Computed values

At the DFT-r2SCAN level, PtGaAlO5 in Cc shows a net moment of 0.0 μB/atom.

At the r²SCAN+rVV10 with HSE06 band edges level, R3m InGaZnO4(11-20) on R-3 ZnPtF6(01-12) shows a valence offset (film less substrate) of 1.32 eV and a conduction offset (film less substrate) of 0.0405 eV.

According to DFT-HSE06, AuRhSe4 in P2/m has a calculated least direct gap of 1.23 eV, a calculated band gap with spin-orbit coupling of 0.39 eV and a calculated least direct gap with spin-orbit coupling of 1.22 eV.

According to r²SCAN+rVV10, C12H14I6N2 in P-1 has a mean Bader charge (C) of 0.22 e, a mean Bader charge (H) of 0.11 e, a mean Bader charge (N) of -1.35 e and a mean Bader charge (I) of -0.24 e.

According to LDA (VWN), tetragonal rutile vanadium dioxide (parallel magnetic moments) has a largest spin moment on one atom of 0.787 μB.

According to r²SCAN+U+rVV10, MnBr2Cl in Pnna has a mean Bader basin volume (Mn) of 10.4 Å³, a mean Bader basin volume (Br) of 31.7 Å³ and a mean Bader basin volume (Cl) of 28.0 Å³.

According to r²SCAN+rVV10, Sc2InTe4 in Cmcm (remark: metallic, and in good metals electrons carry most of the heat) has a bulk over shear modulus of 2.16, a longitudinal sound speed of 3.67 km/s, a transverse sound speed of 1.96 km/s, a mean sound speed of 2.19 km/s, a Debye temperature of 211 K and a minimum lattice thermal conductivity of 0.44 W/(m K).

At the DFT-r2SCAN level, Na3GaVO4 in P3m1 shows a volume of 12 Å³/atom.

At the vdW-DF3-opt2 level, TaTi4Pt3 in Cmmm shows a density of states within about 0.4 eV of the Fermi level of 1.231 states/eV per atom.

According to r²SCAN with HSE06 band edges, substitutional Li on the Cd site in ordered Cd0.5Zn0.5S in Pmc21 has a zero phonon line (electron capture at charge 0) of 2.37 eV.

According to DFT-r2SCAN, Mg2Cu2Ga3 in C2/m has a states at the Fermi level of 0.24 per eV per atom.

According to PBEsol+DMFT, Mo3S5Se in R3 (lattice parameters set to Zr3S5Se values) has a calculated band gap of 0.3 eV.

According to TM, substitutional N on the B site in AlB2-type titanium diboride in P6/mmm (substitution level 1/16) has a density of states within about 0.4 eV of the Fermi level of 0.252 states/eV per atom.

At the DFT-r2SCAN level, Ca2AgAl4Si3 in P-4m2 shows an absorption of a small sphere in water (400 to 700 nm) of 12 μm²/μm³ and an absorption of a small sphere in water (700 to 1350 nm) of 4.7 μm²/μm³.

According to DFT-r2SCAN, SrAu5Al in I-4m2 has an interband ε2 (0.5 eV) of 45, an interband ε2 (0.75 eV) of 44, an interband ε2 (1 eV) of 52, an interband ε2 (1.25 eV) of 31, an interband ε2 (1.5 eV) of 27 and an interband ε2 (2 eV) of 20.

According to r²SCAN with HSE06 band edges, substitutional Se on the P site in AlSiP in P3m1 (1b site at fractional coordinates 1/3, 2/3, 0.09, optimal growth conditions for forming this defect) has a formation energy with Fermi level at valence band top (charge +1) of -0.72 eV and a formation energy with Fermi level at valence band top (charge 0) of 0.89 eV.

At the r²SCAN+rVV10 with HSE06 band edges level, Ti vacancy in α-TiNBr in Pmmn shows a transition level above valence band (+2/-4) of 0.97 eV and a transition level below conduction band (+2/-4) of 0.63 eV.

At the DFT-r2SCAN level, ScHfGe4 in Amm2 shows an absorption of a small sphere in water (400 to 700 nm) of 13 μm²/μm³ and an absorption of a small sphere in water (700 to 1350 nm) of 3.8 μm²/μm³.

At the r²SCAN+rVV10 level, Ca4BiAsBr2 in P2/m shows a field gradient Vzz (Bi) of 12.6 ×10²¹ V/m², a field gradient's asymmetry (Bi) of 0.66, a quadrupole coupling size (Bi) of 129 MHz, a highest NQR line (Bi) of 20.7 MHz, a field gradient Vzz (As) of 4.32 ×10²¹ V/m² and a field gradient's asymmetry (As) of 0.60.

According to DFT-r2SCAN, Rh4Sn3Bi in Pm has an elastic constant (C11) of 235 GPa, an elastic constant (C12) of 130 GPa, an elastic constant (C13) of 111 GPa, an elastic constant (C22) of 155 GPa, an elastic constant (C23) of 99.9 GPa and an elastic constant (C33) of 133 GPa.

According to r²SCAN+SOC, n-type carriers in ScAs3O9 in Cc has a Seebeck coefficient at 600 K (doping 1e+18 per cm³) of -526 μV/K, a Seebeck coefficient at 600 K (doping 1e+19 per cm³) of -330 μV/K, a Seebeck coefficient at 600 K (doping 1e+20 per cm³) of -149 μV/K and a Seebeck coefficient at 600 K (doping 1e+21 per cm³) of -27 μV/K.

According to r²SCAN+rVV10, C9H4Br3N in P21/c has a hole mass (at 2° from a) of 5.7 m_e, a hole mass (at 2° from the normal to the ab plane) of 18 m_e and a hole mass (along b) of 20 m_e.

At the r²SCAN+rVV10 level, NaRuCl6 in R-3m shows a distance to the next valence band of its spin of 0.18 eV.

According to DFT-HSE06, Ba4Na4SeS3F4 in I4mm has a calculated band gap of 4.2 eV.

According to DFT-r2SCAN, strontium pyrotantalate in C2/m has a strongest Raman line of 855 cm-1, a strongest Raman line percent of area of 39, a strongest Raman line efficiency of 130 ×10⁻⁹ per cm per sr, a total Raman efficiency of 320 ×10⁻⁹ per cm per sr and a mean electronic permittivity of 3.09.

At the r²SCAN+U level, ScGa2MoO6 in C2/c (T = 600 K) shows a lattice thermal conductivity (a) of 7.4 W/(m K), a lattice thermal conductivity (b) of 8.9 W/(m K) and a lattice thermal conductivity (c) of 12 W/(m K).

At the DFT-r2SCAN level, AuNp(PO4)2 in P-1 shows a site moments (Np) of 1.88 μB.

According to DFT-r2SCAN, holmium thiophosphate in I41/acd (T = 300 K) has a lattice thermal conductivity within one 100 nm grain (a) of 0.90 W/(m K), a lattice thermal conductivity within one 100 nm grain (b) of 0.90 W/(m K) and a lattice thermal conductivity within one 100 nm grain (c) of 1.0 W/(m K).

At the DFT-r2SCAN level, AgMgAsO4 in I-4 shows a quadrupole coupling size (O) of 7.34 MHz and a highest NQR line (O) of 2.15 MHz.

At the HSE06+SOC level, Ga7AlAs8 in F-43m shows a undoped Seebeck coefficient with scattering by density of states (900 K) of -767 μV/K.

At the DFT-PBEsol level, KO3I in P21/m shows a lowest optical phonon at the zone centre (negative if imaginary) of 38.21 cm⁻¹, a mean electronic relative permittivity of 3.277 and a long-wavelength refractive index (mean over directions) of 1.810. Experimentally, KO3I (triclinic, P1) has a refractive index of 1.8343 (single crystal, at 589 nm, greatest principal value, 298 K).

According to DFT-r2SCAN, Y5IrAu4 in P4/mmm has a states at the Fermi level of 0.58 per eV per atom.